Calculated properties

At the r2SCAN level, ZrNiBC (space group P4/nmm, No. 129) shows a total magnetic moment per formula unit of 0.00 μB.
At the r2SCAN level, L10 FePd (space group P4/mmm) shows a total magnetization of 3.45 μB per formula unit.